{"compound": "P2 Pd2 Sr1", "space_group": "P4/mmm, no. 123", "method": "r2SCAN meta-GGA", "computed band-gap energy [eV]": 0.00, "observed": "P2 Pd2 Sr1 (ThCr2Si2 type, I4/mmm): band gap 0 eV (a metal, no gap)"}
{"compound": "ordered SrAu2In1.5Ga0.5", "space_group": "P-4m2, no. 115", "method": "r2SCAN meta-GGA", "volume per atom [Å³ per atom]": 24.2}
{"compound": "C2 F5 La1 N4 Sr3", "space_group": "Cm, no. 8", "method": "r2SCAN meta-GGA", "mean Sr Bader volume [Å^3]": 16.6, "mean La Bader volume [Å^3]": 17.6, "mean C Bader volume [Å^3]": 6.5, "mean N Bader volume [Å^3]": 17.2, "mean F Bader volume [Å^3]": 13.3}
{"compound": "ordered Hg0.375Zn0.625S0.625Se0.375", "space_group": "P3m1, no. 156", "system": "neutral mercury vacancy (site 3 of 3), 48-atom simulation cell", "method": "DFT (PBEsol)", "remark": "doubtful", "net magnetic moment of the simulation cell (spin only) [Bohr magnetons]": 0.222, "largest atomic spin magnetic moment [Bohr magnetons]": 0.045}
{"compound": "scheelite-type calcium molybdenum oxide", "space_group": "I41/a, no. 88", "system": "300 K", "method": "r2SCAN meta-GGA", "upper cut-off frequency enclosing 50% of the integrated spectral thermal conductivity κ(ω) [cm^-1]": 70, "upper cut-off frequency enclosing 90% of the integrated spectral thermal conductivity κ(ω) [cm^-1]": 285}
{"compound": "Ba4 C4 F2 Mg1 N8", "space_group": "P21/c, no. 14", "system": "holes", "method": "HSE06 + spin-orbit coupling", "maximum power factor divided by relaxation time at 300 K [×10¹⁰ W/(m K² s)]": 8.4, "maximum power factor divided by relaxation time at 600 K [×10¹⁰ W/(m K² s)]": 12, "maximum power factor divided by relaxation time at 900 K [×10¹⁰ W/(m K² s)]": 12}
{"compound": "Ag2Au8Zn3", "space_group": "Cmmm", "method": "r2SCAN meta-GGA", "reflectance at 450 nm [%]": 62, "reflectance at 550 nm [%]": 76, "reflectance at 633 nm [%]": 80, "reflectance at 650 nm [%]": 81}
{"compound": "Ba2SbBr", "space_group": "R-3m", "method": "r²SCAN+rVV10", "ΔH_f [eV/atom]": -1.79}
{"compound": "Au6InSn", "space_group": "P4/mmm", "method": "r2SCAN meta-GGA", "volume per atom [Å³ per atom]": 18.7}
{"compound": "La4 Sb1 Se3", "space_group": "I4/mmm, no. 139", "method": "r²SCAN+rVV10", "computed band-gap energy [eV]": 0.00}
{"compound": "NdRhSi2", "space_group": "Cmcm", "method": "r2SCAN meta-GGA", "intrinsic resistivity at 300 K [uOhm cm]": 32.0}
{"compound": "Ag1 Cu6", "space_group": "I4/mmm, no. 139", "system": "substitutional platinum impurity at the silver site, sublattice concentration 1/5", "method": "DFT (PBEsol)", "electronic DOS in a window of about ±0.4 eV centered on the Fermi energy [states/eV per atom]": 0.290}